Simulation summary

## KTlVCl4 (I4mm)
r²SCAN+U+rVV10 results
formation energy from the elements: -1.7 eV per atom

## BaHfN2 (P4/nmm)
r²SCAN results
formation energy from the elements: -1.6 eV per atom

## Ba2Sb3AsBi2 (P1)
r²SCAN results
formation energy from the elements: -0.6 eV per atom

## Pt2Te2Se5S3 (P1)
PET-OMat-S (machine-learned potential) results
remark: doubtful: it includes the strain energy of another functional's geometry
formation energy from the elements: -0.1 eV per atom

## YHfCoAs2 (P63mc)
r²SCAN results
formation energy from the elements: -1.2 eV per atom

## BaSrY2S5 (C2/m)
r²SCAN results
formation energy from the elements: -2.4 eV per atom

## BiFe2SbO6 (R3)
r²SCAN+U results
formation energy from the elements: -1.5 eV per atom

## chernovite (YAsO4)
HSEsol results
formation energy from the elements: -2.6 eV per atom

## eta′-Cu6Sn5
r²SCAN+rVV10 results
formation energy from the elements: 0.0 eV per atom
experiment: formation enthalpy -77.4 kJ/mol (η', 298 K)

## ZrTiSb2 (R-3m)
LDA results
formation energy from the elements: -0.5 eV per atom

## Tl2FePu3O12 (C2/m)
r²SCAN results
formation energy from the elements: -2.1 eV per atom

## MgMnZn (P4/nmm)
r²SCAN+rVV10 results
remark: doubtful: a missing or small moment may come from starting with too little spin, or none
formation energy from the elements: 0.2 eV per atom

## Cr2Fe5SiB2 (P4/mbm)
r²SCAN results
formation energy from the elements: -0.1 eV per atom

## LaYZr2O7 (Imma)
r²SCAN results
formation energy from the elements: -3.8 eV per atom

## Cu4AgSb (F-43m)
r²SCAN results
formation energy from the elements: 0.1 eV per atom

## FeCoPtNi (I-4m2)
HSE results
remark: doubtful: it includes the strain energy of another functional's geometry
formation energy from the elements: -0.3 eV per atom